Calculated properties

Task: estimate the LDA result for RhCu2Ga (P4/mmm).
Answer: cell volume V (4 atoms) 48.86 Å³

Task: estimate the r2SCAN+rVV10 result for KAgSe (P4/nmm).
Answer: unit cell volume 152.3 Å³ and number of atoms in the cell 6